DFT results

Nb<sub>2</sub>Ru (space group I4/mmm) | r²SCAN | near-Fermi-level density of states (DOS, window half-width ≈ 0.2 eV) 0.839 states/eV per atom | average Fermi velocity 4.166 10⁵ m/s
amorphous Sb47Ge18S35 | r²SCAN with HSE06's shift (remark: a learned potential made the glass) | refractive index at 1550 nm 4.262